Formula; Space group; System; Method; Remark; Result
MgLaCu2; Fm-3m; +3.6% (111) biaxial strain, out-of-plane dimension fixed; PET-OMAD-S (machine-learned potential); -; "E_strain 17.01 meV atom⁻¹; average in-plane stress (σxx + σyy)/2 (tensile > 0) 3.613 GPa"
Co3Al; Cmcm; -; DFT (r2SCAN); -; "⟨V_Bader⟩(Co) 13.3 Å³; ⟨V_Bader⟩(Al) 5.5 Å³"
CaLaCuSe3; Cmcm; -; r2SCAN+rVV10; -; "stiffness coefficient c44 8.8 GPa; stiffness coefficient c55 29.2 GPa; stiffness coefficient c66 30.8 GPa"
Y2AlSn; P21/m; -; DFT (r2SCAN); -; "yttrium 4d density of states at the Fermi energy per eV per yttrium atom 0.99; aluminum 3p density of states at the Fermi energy per eV per aluminum atom 0.29; tin 5s density of states at the Fermi energy per eV per tin atom 0.008; tin 5p density of states at the Fermi energy per eV per tin atom 0.19"
C22H18CuN2O18Yb2; P-1; -; r2SCAN+rVV10; -; "⟨V_Bader⟩(N) 12.3 Å³; ⟨V_Bader⟩(H) 5.2 Å³; ⟨V_Bader⟩(Yb) 11.9 Å³; ⟨V_Bader⟩(Cu) 10.0 Å³; ⟨V_Bader⟩(C) 7.8 Å³; ⟨V_Bader⟩(O) 16.2 Å³"
Ag4TeO5; I4/m; -; DFT (r2SCAN); -; volume 13.8 A^3/atom
Bi4Si3O12; I-43d; -; DFT (r2SCAN); -; "⟨V_Bader⟩(Bi) 19.5 Å³; ⟨V_Bader⟩(Si) 2.8 Å³; ⟨V_Bader⟩(O) 15.6 Å³"
SrIr4In2Ge4; I-42m; -; DFT (r2SCAN); -; volume 19.2 A^3/atom
CrMn2Pt; Fm-3m; -; PET-OMat-S (machine-learned potential); -; bulk modulus B0 144 GPa
Sr2AgF7; P21/c; -; DFT (r2SCAN); -; "largest site-resolved magnetic moment 0.94 μ_B; saturation magnetization 0.00 T; energy of the lowest non-ferromagnetic order relative to the ferromagnetic state -1 meV per magnetic atom"
Mg3Cd3S5Se; Pm; neutral vacant Cd site (Va_Cd) (next to 3 S and 1 Se), relative to the pure elements, supercell of 24 atoms; PBEsol+D3(BJ); doubtful: it includes the strain energy of another functional's geometry; ΔEf 4.16 eV
SrCuAgGeS3Se; P1; -; DFT (PBEsol); -; volume 21.2 A^3/atom
Sc4RhIr3; I4/mmm; -; DFT (r2SCAN); -; ρλ along the worst axis 28.0 ×10⁻¹⁶ Ω m²
Zr6FeNi; Amm2; -; DFT (r2SCAN); -; "AFM–PM transition temperature TN 332 K; magnetic ordering temperature in the mean-field approximation 497 K; Weiss temperature θW 217 K; magnon bandwidth 316 meV; fastest spin-wave speed 79 km s⁻¹; minimum magnon velocity v_min 33 km s⁻¹"
WCrNi; Imma; -1% equibiaxial strain in (010); optPBE-vdW; -; volume 12.6 A^3/atom
BiSbTe; Pnma; -; HSE06 with spin–orbit coupling; -; "300 K conductivity-to-relaxation-time ratio (undoped) 7.1 ×10¹⁸ per Ω m s; 600 K conductivity-to-relaxation-time ratio (undoped) 13 ×10¹⁸ per Ω m s; 900 K conductivity-to-relaxation-time ratio (undoped) 20 ×10¹⁸ per Ω m s"
GaN(0001) with a TiPt3 overlayer; -; -; DFT (r2SCAN); -; specific interface energy γi 1.18 J/m²
Tl3TcBr7; Cm; -; r2SCAN+rVV10; -; "formation energy relative to the convex hull 78 meV atom⁻¹; cohesive energy of the solid 2.95 eV atom⁻¹; volumetric mass density 5.87 g/cm³; formation energy with SOC -0.716 eV atom⁻¹"
zincblende GaAs; -; As–vacancy complex (As_Ga–Va_Ga); hybrid DFT (HSE06); "As_Ga–v_Ga can rearrange into a lower defect; shallow levels aren't counted"; lowest charge at which the defect is stable -2 e
NdRuSi; P4/nmm; -; DFT (r2SCAN); -; "avg. Bader charge (Nd) 1.32 e; avg. Bader charge (Ru) -1.01 e; avg. Bader charge (Si) -0.31 e"
Bi2Se2S; R-3m; -; r2SCAN+D4; -; net spin moment 0.00 μB per atom
HgCdTe2(100) (P-4m2) [zincblende (110)] on top of Al2O3(01-12) (R-3c); -; -; r2SCAN+rVV10; -; "interfacial work of separation 0.532 J/m²; d_min (film–substrate) 2.39 Å; interface dipole potential 0.0641 eV"
CsCuPaSe3; Cmcm; -; r2SCAN+rVV10; -; "electron effective mass for density of states calculations 11 m0; effective conduction band density of states (300 K) 8.9e+20 per cm³; energy difference from the first conduction band to the next with the same spin 0.00 eV; DOS effective mass m*_DOS (holes) 23 m0; effective density of states for holes at room temperature 2.8e+21 per cm³; separation of the two highest valence bands in the VBM spin channel 0.00 eV"
CoS; P4/nmm; -; r2SCAN+rVV10; -; "Drude plasma frequency 4.24 eV; Fermi velocity vF (rms) 4.52 ×10⁵ m/s; ρ0 × λ 12.4 ×10⁻¹⁶ Ω m²; lowest plasma frequency ωp 0.81 eV; Drude plasma energy (maximum over directions) 5.16 eV; ρ × λ (best axis) 8.39 ×10⁻¹⁶ Ω m²"